{"formula": "tetragonal CrSnF4", "sg": "I4/mcm, tetragonal", "case": "start: HSE06", "xc": "spin-polarised G₀W₀@HSE06 (with PBE+U's spin-orbit coupling added)", "HSE06+G0W0 band gap with spin-orbit coupling [eV]": 4.47, "conduction band edge spin splitting (HSE06+G0W0 with SOC) [eV]": 0.30, "separation between the CBM and the lowest empty d state in spin-orbit-corrected one-shot GW starting from HSE06 [eV]": 1.45}